Simulation summary

Within r²SCAN, TeSO4 (Cc) (remark: signs depend on the cell's orientation) is found to have an electronic contribution to the Pockels coefficient r11 of -1.32 pm/V, an electronic contribution to the Pockels coefficient r53 of -0.93 pm/V, an electronic contribution to the Pockels coefficient r51 of -0.74 pm/V, an electronic contribution to the Pockels coefficient r13 of -0.77 pm/V, an electronic contribution to the Pockels coefficient r31 of -0.83 pm/V and an electronic contribution to the Pockels coefficient r21 of 0.07 pm/V.